We ran r²SCAN+rVV10 on CsBSe2 in C2/c, #15 and found that its volume is 28.5 Å³/atom. We ran DFT-PBEsol on Al2In4N3Sb3 in P3m1, #156 and found that its volume is 20.2 Å³/atom. When SnTi4SiN2 in P-6m2, #187 is calculated with DFT-r2SCAN, the volume is 13.3 Å³/atom. We ran r²SCAN+U on Ca7BiCu16O32 in P-4 and found that its volume is 11.0 Å³/atom. When PdPtZr3Hf3 in R3, #146 is calculated with HSE12s+SOC, the volume is 20.0 Å³/atom. We ran DFT (LDA) on TaKAs2 in I-42d, #122 and found that its volume is 31.9 Å³/atom. We ran DFT-PBEsol on Ir2CaSiGe in I4mm, #107 ((100)-plane biaxial strain: +1%) and found that its volume is 17.2 Å³/atom. When InHfSc2C in P4/mmm, #123 (+1.5% axial strain in the [110] direction) is calculated with DFT-HSE06, the volume is 18.6 Å³/atom. When Bi3SbTe6 in P21/m, #11 is calculated with r²SCAN+rVV10, the volume is 34.7 Å³/atom. We ran r²SCAN+rVV10 on Ni2CaBaSi2 in P4mm, #99 and found that its volume is 22.7 Å³/atom. When ThLiNS in P4/nmm, #129 is calculated with DFT-r2SCAN, the volume is 17.6 Å³/atom. We ran TM on PdRb2F2I2 in Pmm2, #25 and found that its volume is 29.9 Å³/atom.